Simulation summary

Crystal; Symmetry; System; Method; Remark; Result
Cd2SSe; #115; -; r²SCAN; -; "Eb (hydrogenic donor) 19.3 meV; effective donor Bohr radius aD 38.7 Å; ε_static (point-charge screening) 9.6"
Zn5TeSe4; I-4m2; Te vacancy; r²SCAN with HSE06 band edges; -; "(2+/0) transition level above the valence band 0.99 eV; (2+/0) transition level below the conduction band 1.08 eV"
Ag2BeS4Sn; #82; F dopant on a S site; r²SCAN with HSE06 band edges; -; "ZPL for capture of a valence-band hole (initial charge state -1) 1.04 eV; Franck–Condon relaxation energy on hole trapping by the -1 charge state 0.28 eV; average phonon energy ⟨ħω⟩ for hole trapping at a defect of charge -1 28 meV; crossing-point barrier for nonradiative multiphonon hole capture by the center in charge state -1 0.53 eV; luminescence band maximum for radiative capture of a hole by the defect with charge -1 0.77 eV; PL FWHM (300 K, hole capture, initial charge -1) 0.29 eV"
Ca7Si3N2; P2/m; -; HSE; -; calculated band gap Eg 0.00 eV
(0 0 1) B2Fe5Si surface; #140; -; r²SCAN; -; surface energy γ 2.30 J/m^2
Ga23IrO48Sn6; #8; -; r²SCANh; -; ΔHf -2.00 eV/atom
Mg5S4Se; #139; 600 K; r²SCAN; -; "frequency below which phonons contribute 50% of κL 65 cm^-1; frequency below which phonons contribute 90% of κL 201 cm^-1"
ScZnGaSn; Pmmm; -; r²SCAN; -; g(EF) 0.42 per eV per atom
C7H3AgN2O6; #14; -; r²SCAN+rVV10; -; calculated smallest valence-to-conduction band separation at the same k-point 1.16 eV
AuCaInY; #99; -; r²SCAN; -; "single-crystal elastic constant C11 88.3 GPa; single-crystal elastic constant C12 36.4 GPa; single-crystal elastic constant C13 44.6 GPa; single-crystal elastic constant C33 75.5 GPa; single-crystal elastic constant C44 37.0 GPa; single-crystal elastic constant C66 36.2 GPa"
Al3As4Ga; #215; -; r²SCAN; -; "average linear thermal expansion coefficient at 100 K 1.4 10⁻⁶/K; average linear thermal expansion coefficient at 200 K 4.0 10⁻⁶/K; average linear thermal expansion coefficient at room temperature 5.0 10⁻⁶/K; average linear thermal expansion coefficient at 400 K 5.5 10⁻⁶/K; average linear thermal expansion coefficient at 500 K 5.7 10⁻⁶/K; average linear thermal expansion coefficient at 700 K 5.9 10⁻⁶/K"
Y5Al3; P63/mcm; -; r²SCAN; -; "magnetization 0.054 T; spin polarization at the Fermi level -26 %"
MnSiTe3; #148; -; r²SCAN+rVV10; -; "single-layer total magnetization 4 μB per formula unit; layer thickness between outermost atomic planes 3.58 Å; relaxation strain of the exfoliated layer -0.4 %; bulk layer spacing d 6.90 Å; minimum interlayer atom–atom distance 4.02 Å"
SmPO4; P21/c; at 600 K; r²SCAN; -; "κL along a in a single 100 nm grain 2.0 W/mK; lattice thermal conductivity along the b axis within a single 100 nm grain 1.7 W/mK; κL along c in a single 100 nm grain 1.9 W/mK"
GaInO4Zn; #10; complex formed by a N dopant on an O site and a missing Ga atom, atomically ordered alloy; r²SCAN; "the host may rearrange around N_O–v_Ga(+4); N_O–v_Ga(+4) may not be converged; N_O(+4) may not be converged; the host may rearrange around v_Ga(0); v_Ga can rearrange into a lower defect"; E_bind (N_O^4+ + v_Ga^0 ⇌ (N_O–v_Ga)^4+, positive means attraction) 5.82 eV
In9Ir2Sr; #191; -; r²SCAN; -; "σ_abs/V for a small spherical nanoparticle in water at λ = 400–700 nm 12 μm²/μm³; σ_abs/V for a small spherical nanoparticle in water at λ = 700–1350 nm 2.5 μm²/μm³"